First-principles data

Q: What does HSE06 give for Sn2Ac2RaGeO10 (P4/mmm, no. 123)?
A: The volume of the conventional unit cell is 233.4 Å³, the number of atoms in the cell is 16 and the volume per atom is 14.59 Å³.

Q: What does vdW-DF-C09 give for InAuCu4 (C2/m, no. 12)?
A: The volume of the conventional unit cell is 168.8 Å³, the number of atoms in the cell is 12 and the volume per atom is 14.07 Å³.

Task: estimate the HSE06 result for Ta4Cd3HgO14 (Pmna, no. 53).
Answer: volume of the conventional unit cell 565.0 Å³ and number of formula units Z 2

Task: estimate the PBEsol result for ZnNa2SiTe4 (I-4, no. 82).
Answer: volume of the conventional unit cell 506.6 Å³ and number of formula units Z 2